According to r2SCAN meta-GGA, tetragonal La2PtCu3Sn4 (P-4m2) has a bare plasma frequency ωpl of 4.19 eV, a Fermi-surface rms average of vF of 5.87 ×10⁵ m/s, a resistivity–mean free path product (ρλ) of 17.4 ×10⁻¹⁶ Ω m², a lowest Drude plasma frequency of 3.45 eV, a plasma frequency along the direction where it is highest of 4.52 eV and an electrical resistivity times electron mean free path (ρ·λ) for transport along the best axis of 15.1 ×10⁻¹⁶ Ω m².

According to HSE06 hybrid DFT, monoclinic RbAg5F8 (C2/m) has a calculated Eg^dir of 0.37 eV.

According to r²SCAN + spin-orbit coupling, free holes in Ruddlesden-Popper strontium orthostannate (I4/mmm) has a Seebeck coefficient at 600 K and a carrier concentration of 1e+18 cm⁻³ of 726 uV/K, a Seebeck coefficient at 600 K and a carrier concentration of 1e+19 cm⁻³ of 528 uV/K, a Seebeck coefficient at 600 K and a carrier concentration of 1e+20 cm⁻³ of 330 uV/K and a Seebeck coefficient at 600 K and a carrier concentration of 1e+21 cm⁻³ of 142 uV/K.

According to r²SCAN+rVV10, Ra2N2I (C2/c) has an average Bader volume per Ra atom of 31.6 Å³, an average Bader volume per N atom of 16.2 Å³ and an average Bader volume per I atom of 48.9 Å³.